Simulation summary

When RbCeO(AsO4) (space group C2/c) is calculated with r2SCAN meta-GGA, the average atomic basin volume of rubidium from Bader analysis is 25.2 Å³, the average atomic basin volume of cerium from Bader analysis is 16.4 Å³, the average atomic basin volume of arsenic from Bader analysis is 8.1 Å³ and the average atomic basin volume of oxygen from Bader analysis is 17.4 Å³.

We ran r2SCAN meta-GGA on tetragonal SnGaIr₂Sr (space group P4/nmm, no. 129) (remark: metallic, and in good metals electrons carry most of the heat) and found that its Pugh's ratio B/G is 3.75, its speed of longitudinal sound waves is 3.91 km s⁻¹, its transverse acoustic velocity is 1.73 km s⁻¹, its mean sound velocity vm is 1.96 km s⁻¹, its ΘD is 212 K and its amorphous limit of the lattice thermal conductivity is 0.54 W/(m K).

We ran vdW-DF2 on orthorhombic AlLa (space group Cmcm, no. 63) and found that its V/N is 28.3 Å³ per atom.

When rhombohedral Al₂Hf₃B₄ (space group R32, no. 155) (uniaxial [11̄00] strain of +1.6%, laterally clamped) is calculated with r2SCAN meta-GGA, the average DOS within approximately ±0.2 eV of the Fermi level is 0.127 states/eV per atom, the elastic strain energy is 3.483 meV atom⁻¹ and the uniaxial normal stress (compression negative) is 5.468 GPa.

When orthorhombic Ag₂Au₆Ge (space group Cmmm, no. 65) is calculated with r²SCAN+SOC, the average DOS within approximately ±0.2 eV of the Fermi level is 0.319 states/eV per atom.

When tetragonal NiMo₂Ti₂ (space group I4/mmm, no. 139) is calculated with r2SCAN meta-GGA, the average atomic basin volume of titanium from Bader analysis is 10.3 Å³, the average atomic basin volume of molybdenum from Bader analysis is 17.9 Å³ and the average atomic basin volume of nickel from Bader analysis is 17.6 Å³.

We ran r2SCAN meta-GGA on wurtzite GaN (space group P63mc) and found that its electron Fröhlich coupling constant is 0.442, its conduction-band polaron binding energy is 41 meV, its electron polaron mass is 0.20 m_e, its dimensionless Fröhlich hole–phonon coupling constant is 1.16, its hole polaron binding energy is 108 meV and its effective mass of the hole polaron is 1.9 m_e.

We ran r2SCAN meta-GGA on tetragonal SnHfRh₂(101) (space group I4/mmm, no. 139) and found that its specific surface energy is 1.61 J/m2.

When rhombohedral Rh₃Ni₂O₈ (space group R3̄m, no. 166) is calculated with r²SCAN+U, the largest atomic magnetic moment is 1.71 μ_B, the magnitude of the spin polarisation of the Fermi-level density of states is 96 % and the E(lowest non-FM order) − E(FM) is -30 meV per magnetic atom.

When orthorhombic Ag₃ScSb₂ (space group Amm2, no. 38) is calculated with r²SCAN+rVV10, the net magnetic moment μ is 0.00 μB per atom.

When monoclinic PtMgBi₂O₆ (space group P2₁/c, no. 14) (temperature: 300 K) is calculated with r2SCAN meta-GGA, the 3rd-order/2nd-order force ratio in percent for thermal displacements with classical statistics is 14, the four-phonon share of heat-carrying phonon scattering in per cent is 4 and the percentage contribution of tunneling to thermal conductivity is 10.

When orthorhombic In₁₁Ni₆La₅ (space group Cmmm, no. 65) is calculated with r2SCAN meta-GGA, the enthalpy of formation is -0.52 eV per atom.

When triclinic C₇H₅NO₅ (space group P1̄, no. 2) is calculated with r²SCAN+rVV10, the conduction-band effective mass at 11° from [011] is 4.8 m_e, the electron effective mass along a direction 11° from [100] is 5.9 m_e and the conduction-band effective mass at 18° from [111̄] is 16 m_e.

When orthorhombic CdCaSrP₂ (space group Cmc2₁, no. 36) (temperature: 600 K) is calculated with r²SCAN+rVV10, the lattice thermal conductivity is 1.4 W/(m K), the lattice thermal conductivity without isotope scattering is 1.4 W/(m K), the κL at 100 nm grain size is 1.1 W/(m K), the thermal diffusivity of the lattice is 0.85 mm²/s, the CV is 1.65 MJ/(m³ K) and the heat-capacity-weighted anharmonic linewidth-to-frequency ratio in percent is 4.7.

We ran r²SCAN+rVV10 shifted to the HSE06 gap on monoclinic C₁₇H₁₆N₂O₅ (space group Cc, no. 9) and found that its theoretical optical absorption onset relative to Eg is 0.01 eV, its direct absorption onset at α = 10 μm⁻¹ is 4.07 eV, its direct absorption coefficient at 589 nm is 0.00 per μm and its η_max of an ideal 0.5 μm thick solar cell (direct transitions only) is 2.9 %.

When tetragonal K₄Nb₈SiO₃₄P₄ (space group P4̄m2, no. 115) is calculated with r²SCAN shifted to the HSE06 gap, the index of refraction at 589 nm for light polarized perpendicular to the c-axis is 2.07 and the refractive index n in the crystallographic c direction at λ = 589 nm is 1.87.

When tetragonal AlGa₄La₅ (space group P4/mmm, no. 123) is calculated with r2SCAN meta-GGA, the interband contribution to ε2 at 3 eV is 11 and the interband contribution to ε2 at 5 eV is 6.4.

We ran DFT (PBEsol) on orthorhombic IrMn (space group Pmma, no. 51) (remark: not the ground state; doubtful) and found that its average DOS within approximately ±0.2 eV of the Fermi level is 0.843 states/eV per atom and its average vF is 3.927 10⁵ m/s.

We ran r²SCAN+rVV10 on orthorhombic Ga₂La₅Te₂ (space group Cmce, no. 64) and found that its total spin magnetic moment with spin-orbit coupling is 3.01 μB per formula unit.

When orthorhombic RuScSi₂ (space group Pnma, no. 62) is calculated with r2SCAN meta-GGA, the shear elastic modulus is 80.1 GPa, the elastic modulus is 201 GPa, the Poisson's ratio is 0.26, the crystal density is 5.44 g/cm^3, the bulk modulus (K) is 137 GPa and the universal anisotropy is 0.21.

We ran r2SCAN meta-GGA on orthorhombic CoNiSe₄ (space group Pca2₁, no. 29) and found that its V/N is 17.6 Å³ per atom.

We ran r2SCAN meta-GGA on rhombohedral Au₂Pt₇Ca₃ (space group R3̄m, no. 166) and found that its interband ε2 averaged over 800–2500 nm is 42.

When triclinic PdS₆Br₂ (space group P1̄, no. 2) is calculated with HSE06 hybrid DFT, the theoretical smallest direct band-gap energy Eg,dir is 2.05 eV and the theoretical band gap with SOC is 2.05 eV.

We ran r2SCAN meta-GGA on tetragonal InRh₂Mg₂Sc₅ (space group P4/mbm, no. 127) and found that its per-atom electron population of the occupied Sc(3d) states is 1.8, its barycentre of the filled part of the Sc 3d band referenced to the Fermi energy is -1.67 eV, its per-atom electron population of the occupied Rh(4d) states is 8.5, its barycentre of the filled part of the Rh 4d band referenced to the Fermi energy is -2.85 eV, its per-atom electron population of the occupied In(5s) states is 1.3 and its barycentre of the filled part of the In 5s band referenced to the Fermi energy is -5.76 eV.